Computed values

crystal & symmetry & functional & result \\
\hline
Fe-Co compound Fe$_{5}$Co & P$\bar{6}$2m & HISS & unit cell volume 58.75 Å³; number of atoms in the cell 6 \\
KInHf$_{2}$Se$_{6}$ (potassium indium hafnium selenide) & Amm2 & PET-OMat-S (machine-learned potential) & unit cell volume (20 atoms) 587.6 Å³; volume per atom 29.38 Å³ \\